At the r2SCAN level, RhCu7 [Fm-3m, No. 225] shows a 4d-projected local density of states at the Fermi level per eV per rhodium atom of 0.81 and a 3d-projected local density of states at the Fermi level per eV per copper atom of 0.18.
At the r2SCAN level, In12Te88 glass (remark: a learned potential made the glass) shows an ε(0) of 43.618.
According to PBEsol+DMFT at 600 K with a fixed double counting, LiV7As8 [C2/m] (double counting: fixed, bands: pbesol, kelvin: 600) has a minimum of the magnetic-ion character at the VBM and at the CBM (DMFT, 0 if gapless or if the gap is set by a wide band) of 0.00 %.
At the r2SCAN level, ErZn12(101) surface [I4/mmm, No. 139] (top layer half a layer of Zn, then Zn and 4 Zn and, on the other side, top layer half a layer of Zn, then ErZn4) shows a mean specific surface energy of 1.11 J/m^2 and a half the trace of the mean surface stress tensor (tensile positive) of 0.9 N/m.
At the HSE06 level, Na4SbO5 [I4, No. 79] shows a maximum absolute local magnetic moment on O (atomic-sphere integration) of 0.24 μB.
According to r2SCAN, SrCa2MgAu4 [R-3m] has an interband contribution to ε2 at 0.5 eV of 75, an interband contribution to ε2 at 0.75 eV of 59, an interband contribution to ε2 at 1 eV of 41, an interband contribution to ε2 at 1.25 eV of 22, an interband contribution to ε2 at 1.5 eV of 14 and an interband contribution to ε2 at 2 eV of 11.
According to r2SCAN, Hg3BeTe4 [I-42m, No. 121] has an electron-phonon contribution to the band gap temperature coefficient at 300 K (fixed lattice) of 0.18 meV/K, an electron-phonon zero-point renormalization of the band gap (fixed lattice) of -17 meV and a constant-volume vibrational band-gap renormalisation at 300 K of 39 meV.
According to r2SCAN, the LaTe–α-Ga2O3(0001) interface has an interfacial energy σ of -2.62 J/m^2.
According to r2SCAN, Mg4AgIn5 [P4/mmm, No. 123] has an occupation n_4d per Ag atom of 9.8, a normalized first moment of the occupied Ag 4d projected density of states about EF of -5.24 eV, an occupation n_5s per In atom of 1.4, a normalized first moment of the occupied In 5s projected density of states about EF of -5.46 eV, an occupation n_5p per In atom of 2.7 and a normalized first moment of the occupied In 5p projected density of states about EF of -3.12 eV.
At the r2SCAN level, SrGa4S7 [Pmn21, No. 31] shows a Pugh ratio (K/G) of 1.73, a P-wave velocity VP of 3.38 km s⁻¹, a transverse sound velocity of 1.93 km s⁻¹, an average sound speed v_avg of 2.15 km s⁻¹, a Debye characteristic temperature of 224 K and a minimal lattice thermal conductivity (k_min) of 0.49 W m-1 K-1.
According to r2SCAN, TlAgTeF6 [P3, No. 143] has a NN Te–F separation of 1.95 angstrom, a NN Ag–F separation of 2.33 angstrom and a NN Tl–F separation of 2.78 angstrom.
At the r2SCAN level, Ni3RhZn [P21/m, No. 11] shows an E_form of -0.1 eV atom⁻¹.